{"compound": "P42/mnm MnO2(110) on P42/mnm TiO2(110), fit 2", "method": "r²SCAN+rVV10 with HSE06 band edges", "valence offset (film less substrate) [eV]": 0.259, "conduction offset (film less substrate) [eV]": -1.34}
{"compound": "Al4C3(0001) (R-3m)/Cu2O(111) (Pn-3m) stack", "method": "r²SCAN+rVV10 with HSE06 band edges", "valence offset (film less substrate) [eV]": -0.42, "conduction offset (film less substrate) [eV]": -0.23}